Computed values

* monoclinic Sc₃ZnO in C2/m, no. 12: r2SCAN R at λ = 450 nm 43 %, R at λ = 550 nm 51 %, R at λ = 633 nm 52 %, R at λ = 650 nm 53 %
* SrBiFeTiO6 in P21: r²SCAN+U (remark: with spin-orbit coupling) energy relative to competing phases 41 meV atom⁻¹
* rhombohedral Al₆C₃N₂ in R3̄m, no. 166, at 600 kelvin: r2SCAN phononic part of the thermal conductivity 17 W/(m·K), phonon thermal conductivity of the isotopically pure crystal 17 W/(m·K), κ_lat (grain size 100 nm) 12 W/(m·K), lattice component of thermal diffusivity 5.1 mm²/s, isochoric heat capacity Cv 3.26 MJ/(m³ K), mode-heat-capacity-weighted average anharmonic linewidth as a percentage of frequency 1.8
* monoclinic CuNiO₂ (100) in C2/m, no. 12, O termination above CuNi, from the bulk band edges: r²SCAN+U CBM depth below vacuum 3.95 eV